DFT results

Cs₂TlGaCl₆ [Fm3̄m]
functional: DFT (PBEsol)
conventional cell volume (40 atoms): 1219 Å³

TiRu [Pnma]
functional: DFT (PBEsol)
conventional cell volume (8 atoms): 116.5 Å³

ScAuAg [I4mm]
functional: HSE12s
conventional cell volume (Z = 2): 111.6 Å³
volume per atom: 18.61 Å³

Tl₃Sc₃NpSe₈ [R3̄m]
functional: r2SCAN+rVV10
conventional cell volume (hexagonal axes): 1246 Å³
number of atoms in the cell: 45

Ba₅Pt₂O₉ [P321]
functional: DFT (r2SCAN)
conventional cell volume (48 atoms): 802.6 Å³
volume per atom: 16.72 Å³

LiMoO₂(AsO₄) [Pna2₁]
functional: r2SCAN+rVV10
conventional cell volume: 484.6 Å³
number of formula units Z: 4

TiFe₄In [F4̄3m]
functional: DFT (LDA)
remark: doubtful
conventional cell volume: 295.0 Å³
number of formula units Z: 4

K₃Hf₂ZrTe₆ [Cm]
functional: DFT (r2SCAN)
conventional cell volume (Z = 2): 752.5 Å³
volume per atom: 31.36 Å³

alpha-GeTe [R3m]
functional: DFT (PBE)
conventional cell volume (hexagonal axes): 170.6 Å³
number of atoms in the cell: 6

Cs2Se3 [Cmc21]
functional: DFT (LDA)
conventional cell volume (20 atoms): 663.0 Å³

Pb₈Ti₈O₂₃ [Pm]
functional: r2SCAN+U
conventional cell volume: 520.3 Å³
number of atoms in the cell: 39

TlAgPa₂N₄ [P3̄m1]
functional: DFT (r2SCAN)
conventional cell volume (8 atoms): 142.2 Å³

Mo2In3Sb [Fmm2]
functional: hybrid DFT (HSE06)
conventional cell volume: 506.7 Å³
number of atoms in the cell: 24

Sr2NiRh3Sb4 [P-4m2]
functional: DFT (r2SCAN)
conventional cell volume (Z = 1): 219.2 Å³

Hf₂SnC MAX phase
functional: DFT (r2SCAN)
conventional cell volume (8 atoms): 138.5 Å³
volume per atom: 17.32 Å³

AlB₂P₃ [P6₃mc]
functional: r2SCAN+D4
conventional cell volume: 170.8 Å³
number of atoms in the cell: 12